DFT results

Within r2SCAN+U+rVV10, C7H14MnO12 [P-1, No. 2] is found to have a 3d-projected electron count per Mn site in the occupied bands of 5.1, a manganese 3d band centre (filled states only, valence band top at zero) of -1.73 eV, a 1s-projected electron count per H site in the occupied bands of 0.4, a hydrogen 1s band centre (filled states only, valence band top at zero) of -7.50 eV, a 2p-projected electron count per C site in the occupied bands of 2.1 and a carbon 2p band centre (filled states only, valence band top at zero) of -5.94 eV.

Within DFT (r2SCAN), antiperovskite Co3SnC [Pm-3m] is found to have a 3d-projected electron count per Co site in the occupied bands of 7.8, a mean energy of the filled cobalt 3d states measured from the Fermi level of -2.43 eV, a 5s-projected electron count per Sn site in the occupied bands of 1.4, a mean energy of the filled tin 5s states measured from the Fermi level of -9.19 eV, a 5p-projected electron count per Sn site in the occupied bands of 2.9 and a mean energy of the filled tin 5p states measured from the Fermi level of -4.73 eV.

Ba2Ir2In [Immm, No. 71] was studied in DFT (r2SCAN), where its 5p-projected electron count per Ba site in the occupied bands equals 5.9, its mean energy of the filled barium 5p states measured from the Fermi level equals -13.58 eV, its 5d-projected electron count per Ir site in the occupied bands equals 8.4, its mean energy of the filled iridium 5d states measured from the Fermi level equals -2.07 eV, its 5s-projected electron count per In site in the occupied bands equals 1.5 and its mean energy of the filled indium 5s states measured from the Fermi level equals -5.75 eV.

Within r2SCAN+rVV10, Ta3VMoSe10 [R3m, No. 160] is found to have a 5d-projected electron count per Ta site in the occupied bands of 3.9, a 3d-projected electron count per V site in the occupied bands of 3.8, a mean energy of the filled vanadium 3d states measured from the Fermi level of -2.30 eV, a 4d-projected electron count per Mo site in the occupied bands of 5.2, a mean energy of the filled molybdenum 4d states measured from the Fermi level of -2.87 eV and a 4p-projected electron count per Se site in the occupied bands of 4.3.

Within r2SCAN+rVV10, C6H12Cl4Hg2N4 [Fddd] is found to have a 1s-projected electron count per H site in the occupied bands of 0.7, a hydrogen 1s band centre (filled states only, valence band top at zero) of -5.53 eV, a 3p-projected electron count per Cl site in the occupied bands of 5.6 and a chlorine 3p band centre (filled states only, valence band top at zero) of -1.95 eV.

Within DFT (r2SCAN), PtTlH4 [C2/c, No. 15] is found to have a 1s-projected electron count per H site in the occupied bands of 1.1 and a mean energy of the filled hydrogen 1s states measured from the Fermi level of -5.55 eV.

Within DFT (r2SCAN), PdAu5Zn6 [Cmmm] is found to have a 4d-projected electron count per Pd site in the occupied bands of 9.6, a mean energy of the filled palladium 4d states measured from the Fermi level of -3.12 eV, a 5d-projected electron count per Au site in the occupied bands of 9.8, a mean energy of the filled gold 5d states measured from the Fermi level of -5.14 eV, a 3d-projected electron count per Zn site in the occupied bands of 10 and a mean energy of the filled zinc 3d states measured from the Fermi level of -7.82 eV.

IrV5Te12 [Cm, No. 8] was studied in r2SCAN+rVV10, where its 5p-projected electron count per Te site in the occupied bands equals 4.3 and its mean energy of the filled tellurium 5p states measured from the Fermi level equals -2.86 eV.